compound; symmetry; system; method; effective mass of electrons [mₑ]
rock salt calcium telluride; -; at 0.5 GPa; PBEsol; 0.32
Si2N2O; Cmc21; at 8 GPa; PBE+D3(BJ); 0.52